crystal, space group, case, method, mean surface energy [J/m²], mean tensile surface stress averaged over directions [N/m]
Ca₄InO₅ (100) surface, I4/m, "top layer CaO, then CaO and InO", r²SCAN, 0.54, 2.1